According to r2SCAN+rVV10, Na3Ca3AlSb4 in P63mc has a CBM effective mass of 0.46 m_0.
At the PBEsol level, PtPbF6 in R-3 shows a volume of 16 Å³ per atom.